First-principles data

Within derived from AMSET without the carriers' screening of phonons (r²SCAN's bands fitted to HSE06's, with spin-orbit coupling), and from the phonons' Boltzmann equation (r²SCAN+rVV10), NiBaC2 [P41] (temperature: 300) is found to have a peak figure of merit with electrons at 600 K for the lattice scaled from 300 K of 0.41.